First-principles data

DFT-r2SCAN predicts that CaIr2P2 (space group I4/mmm) has a formation energy from the elements of -0.9 eV/atom. DFT-r2SCAN predicts that TaNi4Au (space group F-43m) has a density of electronic states at εF of 0.66 per eV per atom. DFT-HSE06 gives Sr2CoMoO6 (space group P-1) a computed E_gap of 2.5 eV. DFT-r2SCAN predicts that EuThGe2O7 (space group C2) has a resistivity × MFP, worst axis of 502 ×10⁻¹⁶ Ω m² and a transport spin polarization Pt of -24 %. DFT-PBEsol predicts that D022 VPt3 (space group I4/mmm) (-0.75% biaxial strain in the (100) plane) has an electronic density of states near the Fermi level (within about 0.2 eV) of 0.938 states/eV per atom, an average Fermi velocity of 3.053 10⁵ m/s, a degree of spin polarisation around EF of 24.83 %, a maximum site-projected spin moment of 0.441 μ_B, an elastic strain energy of 1.873 meV per atom and an avg. in-plane stress (+ = tension) of -2.607 GPa. Measurements on unstrained VPt3 (phase not stated) find an ordered moment of 1 μB (for V, 1.7 K, atomically ordered). M08-SO gives N substituting for O (4-fold site) in Zr3TiO8 (space group P-43m) (12.5% N) a computed maximum gap around the Fermi energy of 3.758 eV, a computed highest occupied to lowest unoccupied eigenvalue gap of 0.000 eV, a total magnetization of the cell of 1 μ_B and a maximum site-projected spin moment of 0.580 μ_B. DFT-r2SCAN gives LiZn(CO3)(OH) (space group Pmn21) a 11 component of the elastic stiffness tensor in Voigt notation of 78.8 GPa, a 12 component of the elastic stiffness tensor in Voigt notation of 29.8 GPa, a 13 component of the elastic stiffness tensor in Voigt notation of 35.8 GPa, a 22 component of the elastic stiffness tensor in Voigt notation of 134 GPa, a 23 component of the elastic stiffness tensor in Voigt notation of 55.9 GPa and a 33 component of the elastic stiffness tensor in Voigt notation of 120 GPa. r2SCAN with HSE06 band edges predicts that magnesium replacing sodium (MgNa) in K5Na3Mo4O16 (space group P1) (at (0.7, 0.36, 0.08) on Wyckoff site 1a, growth optimized to form this defect) (remark: further charges may be stable) has an energy of formation for net charge +1 with the electron chemical potential at the VBM of -3.51 eV, an energy of formation for net charge 0 with the electron chemical potential at the VBM of 0.61 eV and an energy of formation for net charge -1 with the electron chemical potential at the VBM of 7.37 eV. DFT-r2SCAN gives Pt6Ge2Si (space group P-62m) an interband ε2 at 0.5 eV of 23, an interband ε2 at 0.75 eV of 8.5, an interband ε2 at 1 eV of 16, an interband ε2 at 1.25 eV of 23, an interband ε2 at 1.5 eV of 26 and an interband ε2 at 2 eV of 31. r2SCAN+D3(BJ)-ATM gives Na2LiAg3C6 (space group R32) (uniaxial strain ε = +1.5% along [11-20]) an orientationally averaged electronic relative permittivity εr,∞ of 3.566 and a static refractive index n(0) averaged over directions of 1.888. DFT-r2SCAN gives Ag3Ru4 (space group R-3m) (+2% biaxial strain in the (0001) plane) a (0001) out-of-plane strain of -1.296 %. r2SCAN+U predicts that Na2RaCoV2O8 (space group P-3) has a mh (∥ ab) of 3.5 mₑ and an effective hole mass along the crystallographic c axis of 5.8 mₑ.